r2SCAN+U+rVV10 gives AgCrCl₆ (space group C2/m) a nearest neighbours (Cr–Cl) of 2.30 Å and a nearest neighbours (Ag–Cl) of 2.38 Å.
r2SCAN+rVV10 shifted to the HSE06 gap predicts that Ba₂AlSbTe₅ (space group Cmc2₁) has a calculated onset above band gap of 0.51 eV, an onset of direct absorption at 10 per μm of 2.30 eV, a direct absorption at 589 nm of 4.7 per μm and an efficiency of an ideal solar cell 0.5 μm thick by direct absorption of 16.3 %.
r2SCAN gives Np₃Rh₄P₄ (space group Immm) a volume of 16.9 Å³/atom.
r2SCAN shifted to the HSE06 gap gives Mg₂HgCdS₄ (space group I4̄2m) a calculated onset above band gap of 0.03 eV, an onset of direct absorption at 10 per μm of 3.61 eV, a direct absorption at 589 nm of 0.00 per μm and an efficiency of an ideal solar cell 0.5 μm thick by direct absorption of 10.1 %.